First-principles data

Ca<sub>2</sub>SrBaO<sub>2</sub>Te<sub>2</sub> (P3m1, #156) | r2SCAN+D3(BJ) | lowest optical phonon at the zone centre (negative if imaginary): 47.78 cm⁻¹ | mean electronic relative permittivity: 4.301 | long-wavelength refractive index (mean over directions): 2.074
SP<sub>2</sub>O<sub>6</sub>F<sub>2</sub> (P-3, #147) | rVV10 | lowest optical phonon at the zone centre (negative if imaginary): -176.8 cm⁻¹
AlCo<sub>2</sub>FeC (P4/mmm, #123), +2% biaxial strain in the (100) plane | DFT-PBEsol | lowest optical phonon at the zone centre (negative if imaginary): 164.8 cm⁻¹
Ru<sub>2</sub>CaC<sub>2</sub> (Fddd, #70) | MACE-MPA-0 (machine-learned potential) | lowest optical phonon at the zone centre (negative if imaginary): 82.56 cm⁻¹
W<sub>4</sub>TiTa<sub>3</sub> (Cmmm, #65) | DFT-PBEsol | lowest optical phonon at the zone centre (negative if imaginary): 124.4 cm⁻¹ | electron-phonon coupling constant λ: 0.536 | electrons' mean free path at 300 K: 6.638 nm
Al<sub>5</sub>CuRh<sub>2</sub> (Pm, #6) | MACE-MPA-0 (machine-learned potential) | lowest optical phonon at the zone centre (negative if imaginary): 80.18 cm⁻¹
Fe<sub>3</sub>Ti<sub>2</sub>P<sub>2</sub> (R3m, #160), on the lattice of Ti2Ru3P2 | PET-OMat-S (machine-learned potential) | lowest optical phonon at the zone centre (negative if imaginary): 110.7 cm⁻¹
RuYPO (P4/nmm, #129) | SevenNet-l3i5 (machine-learned potential) | lowest optical phonon at the zone centre (negative if imaginary): 50.21 cm⁻¹
Mg<sub>3</sub>P<sub>2</sub> (magnesium phosphide) (C2/m, #12) | SevenNet-l3i5 (machine-learned potential) | lowest optical phonon at the zone centre (negative if imaginary): 36.09 cm⁻¹
SrO<sub>2</sub> (strontium peroxide) (Cmcm, #63), -3% uniaxial strain along [100], other dimensions held | DFT-PBEsol | lowest optical phonon at the zone centre (negative if imaginary): 95.08 cm⁻¹ | mean electronic relative permittivity: 2.906 | long-wavelength refractive index (mean over directions): 1.705
PbK<sub>2</sub>Br<sub>4</sub> (C2/m, #12) | DFT-PBEsol | lowest optical phonon at the zone centre (negative if imaginary): 40.76 cm⁻¹ | mean electronic relative permittivity: 3.594 | long-wavelength refractive index (mean over directions): 1.896
ordered ZnS0.25Se0.25Te0.5 (P3m1) | SevenNet-l3i5 (machine-learned potential) | lowest optical phonon at the zone centre (negative if imaginary): 33.10 cm⁻¹